{"compound": "potassium cobalt oxide (K3CoO4)", "space_group": "I-42m, tetragonal", "method": "r2SCAN+rVV10", "unit cell volume [Å³]": 279.2, "number of atoms in the cell": 16}
{"compound": "Ba2AgSi", "space_group": "R3m", "method": "HSE06", "unit cell volume (hexagonal axes) [Å³]": 501.2, "number of atoms in the cell": 12}
{"compound": "cadmium tin sulfide (CdSnS2)", "space_group": "P-4m2, tetragonal", "method": "PET-OMAD-S (machine-learned potential)", "conventional cell volume (Z = 1) [Å³]": 115.0}
{"compound": "hcp Zn", "method": "r2SCAN+D3", "unit cell volume [Å³]": 27.86, "number of atoms in the cell": 2}
{"compound": "Cu2MgSiSe2Te2", "space_group": "C2, monoclinic", "method": "HISS+SOC", "unit cell volume (16 atoms) [Å³]": 397.1}
{"compound": "iron gallium germanide (Fe6GaGe2)", "space_group": "P-62m, hexagonal", "method": "MACE-MPA-0 (machine-learned potential)", "unit cell volume [Å³]": 113.3, "number of atoms in the cell": 9}
{"compound": "copper indium oxide (Cu5InO4)", "space_group": "P2/c, monoclinic", "method": "r2SCAN+rVV10", "unit cell volume [Å³]": 1002, "number of atoms in the cell": 80, "volume per atom [Å³]": 12.52}
{"compound": "yttrium bismuth oxide (YBiO4)", "space_group": "C2/c, monoclinic", "method": "r2SCAN+rVV10", "unit-cell volume [Å³]": 313.2, "number of atoms in the cell": 24}
{"compound": "Cs2C12(C2O4)", "space_group": "P-1, triclinic", "method": "r2SCAN+rVV10", "unit cell volume (20 atoms) [Å³]": 300.6}
{"compound": "Mg2Zn3STe4", "space_group": "Cm, monoclinic", "method": "PBE", "volume of the conventional unit cell [Å³]": 582.1, "number of atoms in the cell": 20}
{"compound": "Mg3ZnSi4As8", "space_group": "P1, triclinic", "method": "PET-MAD-S 1.6 (machine-learned potential)", "volume of the conventional unit cell (16 atoms) [Å³]": 369.0}
{"compound": "NiFe intermetallic", "space_group": "R-3m, rhombohedral", "method": "EAM (force field)", "cell volume (hexagonal axes) [Å³]": 135.3, "number of formula units Z": 6, "volume per atom [Å³]": 11.28}